First-principles data

## KRbHgTe [F-43m]
SevenNet-0+D3(BJ) (machine-learned potential) results
longitudinal sound velocity v<sub>l</sub> (polycrystalline): 2.245 km s⁻¹
aggregate shear-wave velocity V<sub>S</sub>: 1.052 km s⁻¹
Debye temperature from elastic constants: 106.6 K

## HfAgZn<sub>2</sub> [No. 225]
PET-OMat-S (machine-learned potential) results
longitudinal sound velocity v<sub>l</sub> (polycrystalline): 3.894 km s⁻¹
aggregate shear-wave velocity V<sub>S</sub>: 1.921 km s⁻¹
Debye temperature from elastic constants: 250.6 K

## CaB<sub>6</sub> [No. 221]
DFT-PBEsol results
longitudinal sound velocity v<sub>l</sub> (polycrystalline): 10.33 km s⁻¹
aggregate shear-wave velocity V<sub>S</sub>: 5.819 km s⁻¹
Debye temperature from elastic constants: 893.4 K
expt.: Debye temperature = 700 K (diffraction, x-ray)

## Ni7Ag [Fm-3m]
PET-OMat-S (machine-learned potential) results
longitudinal sound velocity v<sub>l</sub> (polycrystalline): 5.604 km s⁻¹
aggregate shear-wave velocity V<sub>S</sub>: 2.942 km s⁻¹
Debye temperature from elastic constants: 432.6 K